Calculated properties

r2SCAN gives rhombohedral LiPbI3 (R-3) a unit cell volume (hexagonal axes) of 1142 Å³ and a number of atoms in the cell of 30.
rVV10 gives Hf6PtAl2 (P-62m) a cell volume of 184.1 Å³, a number of formula units Z of 1 and a volume per atom of 20.46 Å³.
HSE06 gives In2Al2PAs3 (P3m1) a cell volume of 199.3 Å³, a number of formula units Z of 1 and a volume per atom of 24.92 Å³.
r²SCAN+rVV10 gives triclinic BaAg4S3 (P1) a unit-cell volume of 1099 Å³ and a number of formula units Z of 6.
PBEsol gives orthorhombic Rb2GeClI2Br (Immm) a volume of the unit cell (14 atoms) of 511.1 Å³.
r2SCAN predicts that rhombohedral Ca2Ni6AlSi (R-3) has a volume of the unit cell (hexagonal axes) of 470.1 Å³, a number of formula units Z of 3 and a volume per atom of 15.67 Å³.
r2SCAN gives rhombohedral NbWCo2 (R3m) a cell volume V (hexagonal axes, 156 atoms) of 2111 Å³.
r²SCAN+rVV10 gives CuMnP2S6 (C2) a unit cell volume of 394.4 Å³, a number of formula units Z of 2 and a volume per atom of 19.72 Å³.